{"compound": "TeSe₂", "space_group": "P2", "method": "r²SCAN+rVV10 shifted to the HSE06 gap", "principal index of refraction at λ = 589 nm with vibration direction 10° from c": 4.26, "real part of the refractive index for E ∥ b at 589 nm": 4.38, "index of refraction at 589 nm approximately perpendicular to the bc-plane": 5.31}
{"compound": "MgSnF₄", "space_group": "C2/c", "method": "r²SCAN shifted to the HSE06 gap", "refractive index at 589 nm in a direction 42° from the a axis": 1.73, "principal index of refraction at λ = 589 nm with vibration direction 22° from c": 1.76, "real part of the refractive index for E ∥ b at 589 nm": 1.76}
{"compound": "KTi₂F₇", "space_group": "P2/m", "method": "r²SCAN+U shifted to the HSE06 gap", "real part of the refractive index for E ∥ b at 589 nm": 1.53, "principal index of refraction at λ = 589 nm with vibration direction 6° from c": 1.55, "index of refraction at 589 nm approximately perpendicular to the bc-plane": 1.58}
{"compound": "Ag₃Br₂Cl₄", "space_group": "C2/m", "method": "r²SCAN+rVV10 shifted to the HSE06 gap", "real part of the refractive index for E ∥ b at 589 nm": 1.29, "refractive index at 589 nm in a direction 22° from the a axis": 1.89, "principal index of refraction at λ = 589 nm with vibration direction 41° from c": 2.42}
{"compound": "double perovskite La₂MnCrO₆", "method": "r²SCAN+U shifted to the HSE06 gap", "principal index of refraction at λ = 589 nm with vibration direction 62° from c": 2.29, "real part of the refractive index for E ∥ b at 589 nm": 2.35, "refractive index at 589 nm in a direction 26° from the a axis": 2.37}
{"compound": "K₂PdI₄", "space_group": "I4/mmm", "method": "r²SCAN+rVV10 shifted to the HSE06 gap", "no(589 nm)": 2.33, "refractive index nc at 589 nm": 1.78}
{"compound": "RbLuF₄", "space_group": "Cmcm", "method": "r²SCAN shifted to the HSE06 gap", "real part of the refractive index for E ∥ a at 589 nm": 1.41, "real part of the refractive index for E ∥ b at 589 nm": 1.43, "refractive index nc at 589 nm": 1.41}
{"compound": "EuYbH₂I₂", "space_group": "P4mm", "method": "r²SCAN+rVV10 shifted to the HSE06 gap", "no(589 nm)": 2.32, "refractive index nc at 589 nm": 2.25}
{"compound": "Sr2ZnSnS5", "space_group": "Cmc21", "method": "r²SCAN shifted to the HSE06 gap", "real part of the refractive index for E ∥ a at 589 nm": 2.63, "real part of the refractive index for E ∥ b at 589 nm": 2.63, "refractive index nc at 589 nm": 2.55}
{"compound": "Ag₃(NO₃)₂(SCN)", "space_group": "P1̄", "method": "r²SCAN shifted to the HSE06 gap", "refractive index at 589 nm in a direction 4° from the a axis": 1.84, "refractive index at 589 nm in a direction 34° from the b axis": 1.94, "principal index of refraction at λ = 589 nm with vibration direction 49° from c": 2.22}
{"compound": "C₁₂H₁₆Cl₂N₂Si", "space_group": "P1̄", "method": "r²SCAN+rVV10 shifted to the HSE06 gap", "refractive index at 589 nm in a direction 36° from the b axis": 1.64, "refractive index at 589 nm in a direction 46° from the a axis": 1.87, "principal index of refraction at λ = 589 nm with vibration direction 21° from c": 1.91}
{"compound": "Mg3CdO4", "space_group": "Pmmm", "method": "r²SCAN shifted to the HSE06 gap", "real part of the refractive index for E ∥ a at 589 nm": 1.84, "real part of the refractive index for E ∥ b at 589 nm": 1.88, "refractive index nc at 589 nm": 1.87}
{"compound": "ordered In₀.₁₂₅Al₀.₈₇₅N", "space_group": "Cm", "method": "r²SCAN shifted to the HSE06 gap", "real part of the refractive index for E ∥ b at 589 nm": 2.09, "n (λ = 589 nm, E nearly ⊥ ab)": 2.09, "refractive index at 589 nm in a direction 4° from the a axis": 2.13}
{"compound": "CsV₂O₄(IO₃)₃", "space_group": "Ima2", "method": "r²SCAN shifted to the HSE06 gap", "real part of the refractive index for E ∥ a at 589 nm": 2.56, "real part of the refractive index for E ∥ b at 589 nm": 2.15, "refractive index nc at 589 nm": 2.17}
{"compound": "Tb4N2Te3", "space_group": "Pnna", "method": "r²SCAN+rVV10 shifted to the HSE06 gap", "real part of the refractive index for E ∥ a at 589 nm": 2.89, "real part of the refractive index for E ∥ b at 589 nm": 3.18, "refractive index nc at 589 nm": 3.15}
{"compound": "HgGaAlTe₄", "space_group": "I4̄", "method": "r²SCAN+rVV10 shifted to the HSE06 gap", "no(589 nm)": 3.56, "refractive index nc at 589 nm": 3.54}